DFT results

Sc2N [R-3m, #166] by DFT (r2SCAN) => unscreened plasma energy of free electrons 3.53 eV, least unscreened plasma energy over polarisations 2.03 eV, lowest plasmon 12.59 eV, sunlight absorbed by an opaque piece 53 %, daylight through a 10 nm film 47 %, width of hyperbolic range 0.00 eV
Ti2AuAl [P4/mmm] by DFT (r2SCAN) => unscreened plasma energy of free electrons 4.71 eV, least unscreened plasma energy over polarisations 3.71 eV, lowest plasmon 15.42 eV, plasmonic quality −ε1/ε2 at 633 nm 0.10, sunlight absorbed by an opaque piece 44 %, daylight through a 10 nm film 33 %
Ca3Ag2Sn3 [Cmcm] by DFT (r2SCAN) => unscreened plasma energy of free electrons 3.26 eV, least unscreened plasma energy over polarisations 2.78 eV, lowest plasmon 12.00 eV, sunlight absorbed by an opaque piece 49 %, daylight through a 10 nm film 22 %, width of hyperbolic range 0.00 eV
RbHPo [Amm2, #38] by r2SCAN+rVV10 => unscreened plasma energy of free electrons 4.48 eV, least unscreened plasma energy over polarisations 0.51 eV, lowest plasmon 3.78 eV, interband onset 3.34 eV, width of clear window above plasmon 0.17 eV, plasmonic quality −ε1/ε2 at 633 nm 3.9
La2ZnSi3 [P-6m2] by DFT (r2SCAN) => unscreened plasma energy of free electrons 2.98 eV, least unscreened plasma energy over polarisations 1.84 eV, lowest plasmon 13.88 eV, plasmonic quality −ε1/ε2 at 633 nm 0.03, sunlight absorbed by an opaque piece 43 %, daylight through a 10 nm film 26 %
MnIrCuGa [F-43m, #216] by DFT (r2SCAN) => unscreened plasma energy of free electrons 4.45 eV, lowest plasmon 16.00 eV, sunlight absorbed by an opaque piece 40 %, daylight through a 10 nm film 16 %, mean interband ε2 from 800 to 2500 nm 33
MgCoNiSn [F-43m, #216] by DFT (r2SCAN) => unscreened plasma energy of free electrons 5.74 eV, lowest plasmon 15.73 eV, sunlight absorbed by an opaque piece 46 %, daylight through a 10 nm film 31 %, mean interband ε2 from 800 to 2500 nm 9.0
MgIrGa5 [P4/mmm, #123] by DFT (r2SCAN) => unscreened plasma energy of free electrons 5.08 eV, least unscreened plasma energy over polarisations 4.55 eV, lowest plasmon 14.69 eV, plasmonic quality −ε1/ε2 at 633 nm 0.02, sunlight absorbed by an opaque piece 36 %, daylight through a 10 nm film 13 %